We ran r2SCAN with HSE06 band edges on a native S interstitial in zinc-blende ZnS (F$\bar{4}$3m, no. 216) (growth conditions giving the lowest defect formation energy) and found that its defect formation energy at the valence band maximum (q = +2) is 1.91 eV, its defect formation energy at the valence band maximum (q = +1) is 1.87 eV, its defect formation energy at the valence band maximum (q = 0) is 2.52 eV and its defect formation energy at the valence band maximum (q = -2) is 8.98 eV. We ran r2SCAN on MgFeGe2 (Cmcm) and found that its main component V$_{zz}$ of the EFG tensor at Mg is -2.05 ×10²¹ V/m², its EFG asymmetry parameter η at the Mg site is 0.68, its Mg quadrupolar coupling magnitude is 9.84 MHz, its frequency of the uppermost Mg NQR line is 2.75 MHz, its main component V$_{zz}$ of the EFG tensor at Fe is 4.82 ×10²¹ V/m² and its EFG asymmetry parameter η at the Fe site is 0.02. We ran r2SCAN+rVV10 on Ag(100) deposited on BaZrO$_3$(100) (remark: this method failed a lab check: work of separation) and found that its work of separation W$_{sep}$ is 1.11 J/m2. When triclinic Ni$_2$Co$_3$O$_8$ (P$\bar{1}$, no. 2) is calculated with r2SCAN+U, the 3d-projected electron count per Ni site in the occupied bands is 8.1, the centroid of the occupied Ni 3d PDOS (E$_F$ = 0) is -3.27 eV, the 3d-projected electron count per Co site in the occupied bands is 7.0, the centroid of the occupied Co 3d PDOS (E$_F$ = 0) is -2.97 eV, the 2p-projected electron count per O site in the occupied bands is 4.9 and the centroid of the occupied O 2p PDOS (E$_F$ = 0) is -3.63 eV. When EuSb₂F₁₂ (C2) is calculated with r2SCAN+rVV10, the calculated band gap with SOC is 0.00 eV. We ran r2SCAN+rVV10 shifted to the HSE06 gap on monoclinic GeS (P2$_1$/m, no. 11) and found that its refractive index n for 589 nm light polarised at 8° to the c axis is 3.31, its refractive index at 589 nm nearly parallel to a* is 3.92 and its n$_b$(589 nm) is 5.86. In experiments on GeS (Pnma), the refractive index is 3.48 (at 589 nm). When monoclinic K$_2$InCl$_5$ (C2, no. 5) is calculated with PET-MAD-S 1.6 (machine-learned potential), the lowest zone-centre optic mode frequency (negative when imaginary) is 50.10 cm^-1. We ran HSE06 on substitutional Ge on the B site in aragonite-type PrBO$_3$ (remark: 4f levels left out) and found that its (-/+) transition level above the valence band is 3.53 eV and its (-/+) transition level below the conduction band is 2.81 eV.